Task: estimate the r²SCAN result for Na4Si23 (Pm-3n).
Answer: energy above hull 28 meV/atom, cohesive energy 4.13 eV/atom, states at Fermi level 0.29 per eV per atom, unenhanced Sommerfeld coefficient 18.4 mJ/(mol K²) and density 2.31 g/cm³
In the lab, Na4Si23 (Pm-3n) shows a density of 2.27 g/cm³ (type I clathrate, powder).